formula  symmetry  functional  result
orthorhombic K$_{2}$CoH$_{5}$  #42  r2SCAN  unit-cell volume 521.0 Å³; number of formula units Z 4
Zr5NbC3N3  P3m1  MACE-MPA-0 (machine-learned potential)  unit cell volume 148.3 Å³; number of atoms in the cell 12